First-principles data

Compound & Symmetry & Case & Method & Band gap of the bands used, in HSE06 with spin-orbit coupling [eV] \\
\hline
wurtzite-stannite Cu$_{2}$MgSiS$_{4}$ & - & - & r2SCAN's bands fitted to HSE06's (with spin-orbit coupling) & 3.12 \\
Ge$_{5}$Te$_{4}$Se & R3m & temperature: 600, bands: hse06, carriers: electrons, doping: 19 & r2SCAN's bands fitted to HSE06's (with spin-orbit coupling) & 0.59 \\
AgCu$_{3}$O$_{2}$ (silver copper oxide) & R-3m & temperature: 900, bands: hse06, carriers: electrons, doping: 19 & r2SCAN's bands fitted to HSE06's (with spin-orbit coupling) & 1.82 \\
ZnGaAsS & R3m & - & r2SCAN's bands fitted to HSE06's (with spin-orbit coupling) & 1.92 \\
hexagonal antiperovskite Ba$_{3}$BiN & - & - & r2SCAN's bands fitted to HSE06's (with spin-orbit coupling) & 0.99 \\
PbSb2Te4 & R-3m & - & r2SCAN's bands fitted to HSE06's (with spin-orbit coupling) & 0.16 \\
LuSnSbO$_{6}$ & P312 & - & r2SCAN's bands fitted to HSE06's (with spin-orbit coupling) & 4.74 \\
Al$_{2}$SbP & I-42d & - & r2SCAN's bands fitted to HSE06's (with spin-orbit coupling) & 1.69 \\
NaSb$_{5}$Te$_{8}$ & P2/m & temperature: 600, bands: hse06, carriers: holes, doping: 19 & r2SCAN's bands fitted to HSE06's (with spin-orbit coupling) & 0.34 \\
Ge$_{2}$SeS & Pmc2$_{1}$ & temperature: 900, bands: hse06, carriers: electrons, doping: 19 & r2SCAN's bands fitted to HSE06's (with spin-orbit coupling) & 1.53 \\
CaCd$_{2}$S$_{3}$ (calcium cadmium sulfide) & Imm2 & - & r2SCAN's bands fitted to HSE06's (with spin-orbit coupling) & 2.94 \\
Cu$_{3}$Hg$_{2}$Ga$_{3}$Ge$_{4}$Te$_{16}$ & P-4 & temperature: 600, bands: hse06, carriers: electrons, doping: 19 & r2SCAN's bands fitted to HSE06's (with spin-orbit coupling) & 0.93 \\
MgB$_{4}$ (magnesium boride) & Pnma & - & r2SCAN's bands fitted to HSE06's (with spin-orbit coupling) & 0.67 \\